Task: estimate the r2SCAN+rVV10 result for Rb4LaNp3S8 (R-3m).
Answer: unsigned on-site spin magnetic moment (Np, w/ SOC) 3.52 μ_B and spin contribution to the total magnetic moment with SOC 11.63 μB per formula unit

Task: estimate the DFT (r2SCAN) result for FeB-type YPt (Pnma).
Answer: lattice parameter a 7.059 angstrom, b-axis length 4.504 angstrom and c-axis lattice parameter 5.550 angstrom